Q: What does r²SCAN+rVV10 give for amorphous Al/Ti-doped HfO2 (16 cation % Al and 8 cation % Ti) (remark: a learned potential made the glass)?
A: The material density is 8.27 g/cm³.

Task: estimate the r²SCAN+U result for TiHf2O5 (space group Cmcm).
Answer: D_calc 7.33 g/cm³ and energy above the convex hull of competing phases 68 meV per atom